Computed values

Calculations on a (11-20) film of ZrTa2WC4 (about 8 Å thick, with V for the outermost Ta) with PBEsol+DMFT yield a Sommerfeld coefficient of 7.784 mJ/(mol K²).
With r2SCAN meta-GGA, we obtain for TaTiC$_{2}$ in P4/mmm an energy above the hull (EAH) of 0.0 meV per atom, a cohesive energy per atom of 7.87 eV/atom, an electronic DOS g(E$_{F}$) of 0.29 per eV per atom, an unenhanced Sommerfeld coefficient γ of 2.68 mJ/(mol K²), a volumetric mass density of 9.85 g/cm³ and a ΔE$_{f}$ with SOC of -0.901 eV/atom.
With DFT (PBEsol), we obtain for AlV$_{2}$ in I4/mmm a lowest q = 0 optical phonon frequency ν$_{opt}$ (minus sign if imaginary) of 271.8 cm-1, an isotropically averaged linear thermal expansion coefficient (TEC) at 300 K of 6.747 10⁻⁶/K, a Grüneisen constant γ at 300 K of 1.177, a molar heat capacity at constant pressure and 300 K of 68.85 J/(mol K) and an entropy at 298.15 K of 72.87 J/(mol K).
Calculations on V$_{5}$KTe$_{8}$ in C2/m with r2SCAN+rVV10 yield an energy above the hull (EAH) of 9 meV per atom, a cohesive energy per atom of 3.90 eV/atom, an electronic DOS g(E$_{F}$) of 0.38 per eV per atom, an unenhanced Sommerfeld coefficient γ of 12.5 mJ/(mol K²), a volumetric mass density of 5.91 g/cm³ and a ΔE$_{f}$ with SOC of -0.637 eV/atom.